| formula | space group | theory | result |
|---|---|---|---|
| monoclinic C₄H₈N₂OS | P2₁/c | r²SCAN+rVV10 | cell volume V 607.4 Å³; number of atoms in the cell 64 |
| rhombohedral TiMoC₂ (titanium molybdenum carbide) | R3̄m | DFT (r2SCAN) | unit cell volume (hexagonal axes) 122.0 Å³; number of atoms in the cell 12 |
| rhombohedral HgCd₄Se₂Te₃ | R3m | DFT (LDA) | cell volume (hexagonal axes) 908.5 Å³; number of atoms in the cell 30 |
| orthorhombic SrMg₃O₄ (strontium magnesium oxide) | Cmmm | rigid-ion Morse (force field) | cell volume V 183.0 Å³; number of formula units Z 2; volume per atom 11.44 Å³ |
| orthorhombic CuTlSSe | I2₁2₁2₁ | PET-MAD-S 1.6 (machine-learned potential) | volume of the conventional unit cell (16 atoms) 381.2 Å³ |
| hexagonal Nb₄B₂SnS | P6̄m2 | DFT (LDA) | unit cell volume (Z = 1) 117.9 Å³ |
| TiFeCoAl | F-43m | DFT (r2SCAN) | unit cell volume (16 atoms) 191.2 Å³; volume per atom 11.95 Å³ |
| Ca3Mg2Cu2P4 | P-3m1 | DFT (r2SCAN) | unit cell volume (Z = 1) 216.3 Å³ |
| cubic Zr₃Sb (zirconium antimonide) | Pm3̄n | r²SCAN+rVV10 | conventional cell volume 175.0 Å³; number of atoms in the cell 8; volume per atom 21.88 Å³ |
| AuGaSn | P213 | r²SCAN+rVV10 | volume of the unit cell (12 atoms) 267.4 Å³; volume per atom 22.28 Å³ |
| orthorhombic EuHgGe (europium mercury germanide) | Imm2 | PBE+U | unit cell volume (36 atoms) 929.5 Å³ |
| hexagonal AlAgZn intermetallic | P6̄m2 | LAK | volume of the unit cell 51.68 Å³; number of atoms in the cell 3 |